DFT results

[r2SCAN] β-stannous pyrophosphate: unit-cell volume = 691.2 Å³, number of atoms in the cell = 44, volume per atom = 15.71 Å³
[r2SCAN] Zr3O4S2 (I4/mmm): unit-cell volume = 231.1 Å³, number of atoms in the cell = 18
[r2SCAN] SmMoTe5 (P-1): unit-cell volume = 845.9 Å³, number of atoms in the cell = 28, volume per atom = 30.21 Å³
[vdW-DF-cx] RbSnInBr6 (P312): unit-cell volume = 340.2 Å³, number of formula units Z = 1
[r2SCAN+D3(BJ)-ATM] Zr2Ta2Rh (I4/mmm): unit-cell volume = 185.3 Å³, number of formula units Z = 2
[PET-OMAD-S (machine-learned potential)] LaAu2Si2 (I4/mmm): unit-cell volume (Z = 2) = 190.3 Å³
[r2SCAN+D4] PtHf2Se4S2 (C2/m): unit-cell volume (18 atoms) = 431.3 Å³
[vdW-DF2] rocksalt rubidium chloride (Fm-3m): unit-cell volume (8 atoms) = 297.4 Å³
[r2SCAN] LaBiMn2O6 (R3): unit-cell volume (hexagonal axes) = 361.8 Å³, number of formula units Z = 3
[MACE-MPA-0 (a learned potential that was trained on PBE), at its own relaxed structure and not DFT's] γ-CuTi-type ZrAg: unit-cell volume = 80.40 Å³, number of atoms in the cell = 4
[r2SCAN] Mn2CoP2 (P42/nmc): unit-cell volume = 134.7 Å³, number of formula units Z = 2
[HSE06] HgZn2Te3 (Imm2): unit-cell volume = 370.9 Å³, number of formula units Z = 2